Simulation summary

crystal  symmetry  system  method  electronic specific heat coefficient [mJ/(mol K²)]
MoNTi  P31m  -  PBEsol+DMFT  4.026
RhCo2Ni  P4mm  (110) surface, 3.6 Å film  PBEsol+DMFT  149.44